Simulation summary

We ran r²SCAN on Tl2BaTa2O7 [No. 139] and found that its calculated Eg^dir is 2.68 eV and its calculated band gap with SOC is 2.26 eV. When Ti2PtAl [No. 216] is calculated with r²SCAN, the density of states at the Fermi level is 0.13 per eV per atom. When ScW2Mo3 [No. 123] is calculated with r²SCAN, the mean Bader charge on scandium atoms is 1.32 e, the mean Bader charge on tungsten atoms is -0.09 e and the mean Bader charge on molybdenum atoms is -0.38 e. When C_i-Al_Si in c-Si is calculated with r²SCAN (remark: Al_Si–C_i(+1) can rearrange into a lower defect; Al_Si–C_i can rearrange into a lower defect), the (0/+) defect level above the top of the valence band is 0.01 eV.